DFT results

| Formula | Symmetry | System | Functional | Result |
|---|---|---|---|---|
| Hf2V3Pt | R-3m | - | r2SCAN | calculated band gap 0.00 eV |
| hexagonal molybdenum diselenide (0001)/cubic ceria(111) junction | - | - | r²SCAN+rVV10 with HSE06 band edges | valence offset (film less substrate) 1.79 eV; conduction offset (film less substrate) -0.28 eV |
| La2Cl5 | P21/m, monoclinic | temp. 300 K | r²SCAN+rVV10 | cubic forces at classical thermal displacements percent of harmonic 20; four phonon percent of heat carrying phonons scattering 7; tunnelling percent of conductivity 6 |
| La5Ir2Cu | I4/mcm, tetragonal | - | r2SCAN | states at the Fermi level 1.13 per eV per atom |